GaAl3As2Sb2 in P3m1, +1.12% shear strain between [0001] and [11-20]
functional: MS1
strain energy per atom: 1.110 meV atom⁻¹
tangential stress: 0.420 GPa

orthorhombic Ag₃Sb (silver antimonide) in Pmmn, +2.25% biaxial strain in the (010) plane
functional: PET-OMat-S (machine-learned potential)
strain energy per atom: 5.057 meV atom⁻¹
average in-plane stress (tensile positive): 1.863 GPa

monoclinic FrAgSnCl₂F₄ in C2, +1.6% biaxial strain in the (001) plane
functional: PBEsol
strain energy per atom: 1.126 meV atom⁻¹
average in-plane stress (tensile positive): 0.422 GPa

tetragonal ordered Cd₀.₂Zn₀.₈O in I4/mmm, -1% biaxial strain in the (001) plane
functional: r²SCAN
strain energy per atom: 1.597 meV atom⁻¹
average in-plane stress (tensile positive): -2.504 GPa

tetragonal Sr₃HfTiO₇ (strontium hafnium titanium oxide) in I4mm, +2.25% biaxial strain in the (110) plane, other dimensions held
functional: PBEsol
strain energy per atom: 13.51 meV atom⁻¹
average in-plane stress (tensile positive): 6.867 GPa

rocksalt magnesium selenide in Fm3̄m, -3% uniaxial strain along [111], other dimensions held
functional: PBEsol+D3
strain energy per atom: 7.805 meV atom⁻¹
uniaxial stress (tension positive): -4.059 GPa

monoclinic Mo₂Cr₃C₂ (molybdenum chromium carbide) in C2/m, +1.2% uniaxial strain along [100]
functional: SevenNet-l3i5 (machine-learned potential)
strain energy per atom: 1.183 meV atom⁻¹
uniaxial stress (tension positive): 2.924 GPa

tetragonal intermetallic Pd₅Au₂Cu in I4/mmm, +0.75% uniaxial strain along [100]
functional: SevenNet-0 (machine-learned potential)
strain energy per atom: 0.246 meV atom⁻¹
uniaxial stress (tension positive): 0.647 GPa

rhombohedral YPd₄Cu₂Si (yttrium palladium copper silicide) in R3̄m, +1.5% biaxial strain in the (0001) plane, other dimensions held
functional: r²SCAN
remark: doubtful
strain energy per atom: 6.903 meV atom⁻¹

fluorite-type SrCl2 in Fm-3m, -1.2% biaxial strain in the (111) plane
functional: PBEsol
strain energy per atom: 1.249 meV atom⁻¹
average in-plane stress (tensile positive): -0.545 GPa

monoclinic intermetallic CoIrPt₄Al₈ in C2/m, -0.8% biaxial strain in the (010) plane
functional: PET-OMAD-S (machine-learned potential)
strain energy per atom: 1.944 meV atom⁻¹
average in-plane stress (tensile positive): -2.633 GPa

monoclinic ordered Sr₀.₅Ca₀.₅AlSiO₄F in C2, -0.75% biaxial strain in the (010) plane
functional: PBEsol
strain energy per atom: 1.014 meV atom⁻¹
average in-plane stress (tensile positive): -1.976 GPa

rhombohedral Rb₂Sn₂O₃ (rubidium tin oxide) in R3̄m, +3.6% shear strain between [1-100] and [0001]
functional: SevenNet-l3i5+D3(BJ) (machine-learned potential)
strain energy per atom: 1.191 meV atom⁻¹
tangential stress: 0.459 GPa

orthorhombic barium peroxide in Cmcm, -3.6% uniaxial strain along [010], other dimensions held
functional: SevenNet-l3i5 (machine-learned potential)
strain energy per atom: 2.614 meV atom⁻¹
uniaxial stress (tension positive): -1.066 GPa

rhombohedral bismuth oxyfluoride in R3̄m, +4.5% shear strain between [1-100] and [0001]
functional: r2SCAN+D4
strain energy per atom: 3.310 meV atom⁻¹
tangential stress: 1.550 GPa

cubic intermetallic TiGa₇ in Fm3̄m, +1% biaxial strain in the (001) plane
functional: MACE-MPA-0 (machine-learned potential)
strain energy per atom: 1.028 meV atom⁻¹
average in-plane stress (tensile positive): 0.945 GPa

rhombohedral Bi in R-3m, +0.75% uniaxial strain along [11-20]
functional: PBEsol
strain energy per atom: 0.314 meV atom⁻¹
uniaxial stress (tension positive): 0.404 GPa

tetragonal Ca₄PbTe₅ (calcium lead telluride) in I4/mmm, +3.6% shear strain between [100] and [001]
functional: PBEsol
strain energy per atom: 2.075 meV atom⁻¹
tangential stress: 0.582 GPa

hexagonal ordered RbAgSe₀.₅Te₀.₅ in P6̄m2, -1% biaxial strain in the (10-10) plane
functional: r²SCAN
strain energy per atom: 1.005 meV atom⁻¹
average in-plane stress (tensile positive): -0.509 GPa

hexagonal Ba₃SrTa₂O₉ (barium strontium tantalum oxide) in P6₃/m, +2.4% biaxial strain in the (0001) plane, other dimensions held
functional: r²SCAN
strain energy per atom: 12.92 meV atom⁻¹
average in-plane stress (tensile positive): 5.309 GPa

gallium arsenide, +4.5% uniaxial strain along [001], other dimensions held
functional: WC
strain energy per atom: 15.16 meV atom⁻¹
uniaxial stress (tension positive): 4.564 GPa

orthorhombic aluminum niobate in P2₁2₁2, -1% biaxial strain in the (100) plane
functional: optPBE-vdW
strain energy per atom: 2.374 meV atom⁻¹
average in-plane stress (tensile positive): -3.400 GPa

rhombohedral ordered Mg₀.₂Zn₀.₈Se₀.₆Te₀.₄ in R3m, -1% biaxial strain in the (0001) plane
functional: LDA
strain energy per atom: 1.784 meV atom⁻¹
average in-plane stress (tensile positive): -1.171 GPa

trigonal Ti₃TaAl₂C₂ (titanium tantalum aluminum carbide) in P3m1, +1.5% biaxial strain in the (10-10) plane, other dimensions held
functional: PET-OMAD-S (machine-learned potential)
strain energy per atom: 6.818 meV atom⁻¹
average in-plane stress (tensile positive): 5.002 GPa

magnesium metagermanate ilmenite, -1.5% uniaxial strain along [1-100], other dimensions held
functional: optPBE-vdW
strain energy per atom: 2.681 meV atom⁻¹
uniaxial stress (tension positive): -5.284 GPa

monoclinic intermetallic BaAgNiAl₅ in C2/m, -0.75% uniaxial strain along [010]
functional: PET-MAD-S 1.6 (machine-learned potential)
strain energy per atom: 0.415 meV atom⁻¹
uniaxial stress (tension positive): -0.921 GPa

tetragonal Zn₂GeTe₄ in I4̄2m, -0.75% uniaxial strain along [100]
functional: r²SCAN
strain energy per atom: 0.184 meV atom⁻¹
uniaxial stress (tension positive): -0.252 GPa

tetragonal Mg₂AgGaTe₄ (magnesium silver gallium telluride) in I4̄2m, +1.5% uniaxial strain along [001]
functional: AM05
strain energy per atom: 1.155 meV atom⁻¹
uniaxial stress (tension positive): 0.389 GPa

monoclinic germanium tetrafluoride in C2/c, +3% biaxial strain in the (010) plane, other dimensions held
functional: rVV10
strain energy per atom: 2.172 meV atom⁻¹
average in-plane stress (tensile positive): 0.720 GPa

hexagonal intermetallic AlCu in P6/mmm, +2.4% uniaxial strain along [1-100]
functional: AM05
remark: doubtful
strain energy per atom: 3.257 meV atom⁻¹

trigonal CaZn₇O₈ (calcium zinc oxide) in P3m1, +2.25% biaxial strain in the (10-10) plane, other dimensions held
functional: rigid-ion Morse (force field)
strain energy per atom: 10.20 meV atom⁻¹
average in-plane stress (tensile positive): 5.600 GPa

orthorhombic tungsten trioxide in Pbcn, -1% uniaxial strain along [100]
functional: r²SCAN
strain energy per atom: -0.153 meV atom⁻¹
uniaxial stress (tension positive): 0.318 GPa